Simulation summary

compound & symmetry & method & result \\
\hline
ordered Na0.5Li0.5RuSe3 & C2 & PBEsol & conventional cell volume (20 atoms) 413.0 Å³; volume per atom 20.65 Å³ \\
Sr2CdS3 & Pnma & r²SCAN+rVV10 & conventional cell volume (Z = 4) 601.4 Å³; volume per atom 25.06 Å³ \\
InAl2N3 & P3m1 & LDA & conventional cell volume 70.31 Å³; number of formula units Z 1 \\
Si3CGe2 & I-4m2 & r²SCAN & conventional cell volume 205.0 Å³; number of formula units Z 2 \\
TiWO5 & P-1 & r²SCAN+rVV10 & conventional cell volume 875.0 Å³; number of formula units Z 10 \\
Cu2Cd5 & Ibam & r²SCAN & conventional cell volume 517.7 Å³; number of formula units Z 4 \\
CsDyCdSe3 & Cmcm & PBEsol & conventional cell volume 731.5 Å³; number of formula units Z 4 \\
Nb10FeSn7 & P-31m & PBE & conventional cell volume (Z = 1) 346.3 Å³; volume per atom 19.24 Å³ \\
K3NaPa2Te6 & C2/m & r²SCAN+rVV10 & conventional cell volume 874.8 Å³; number of formula units Z 2 \\
Mg4La2PtAg & Amm2 & r²SCAN+SOC & conventional cell volume (16 atoms) 389.1 Å³ \\
HgNbSe3 & P2_1 & r²SCAN+rVV10 & conventional cell volume 1512 Å³; number of formula units Z 12 \\
PdZn3 & I4/mmm & LDA & conventional cell volume 103.8 Å³; number of atoms in the cell 8; volume per atom 12.98 Å³ \\
ordered HgS0.6Se0.4 & R3m & PW91 & conventional cell volume (hexagonal axes, 30 atoms) 856.3 Å³; volume per atom 28.54 Å³ \\
K7CuSc8Cl16F16 & Fmm2 & r²SCAN & conventional cell volume (Z = 4) 4220 Å³; volume per atom 21.98 Å³ \\
CsTlClI & P4mm & MACE-MPA-0+D3(BJ) (machine-learned potential) & conventional cell volume (4 atoms) 181.2 Å³ \\
Cu2FeI4 & I-42m & r²SCAN+rVV10 & conventional cell volume (Z = 2) 425.6 Å³ \\
ScRh3B & P4/m & PBEsol & conventional cell volume 672.5 Å³; number of formula units Z 10 \\
AlIn2P3 & P6_322 & vdW-DF3-opt2 & conventional cell volume 236.3 Å³; number of formula units Z 2 \\
NaCaAsO4 & Pnma & r²SCAN & conventional cell volume (Z = 4) 397.9 Å³ \\
TiAl2 & Pmmn & optB88-vdW & conventional cell volume (6 atoms) 100.1 Å³ \\
Tb3ScS6 & R3 & r²SCAN & conventional cell volume (hexagonal axes, 30 atoms) 732.6 Å³ \\
Bi2SF4 & R-3m & HSE06+D3 & conventional cell volume (hexagonal axes) 307.4 Å³; number of atoms in the cell 21; volume per atom 14.64 Å³ \\
NaTaN2 & I-42d & r²SCAN & conventional cell volume 249.8 Å³; number of formula units Z 4; volume per atom 15.62 Å³ \\
Ti3Nb3C4Si2 & P3m1 & SevenNet-l3i5 (machine-learned potential) & conventional cell volume (12 atoms) 151.9 Å³ \\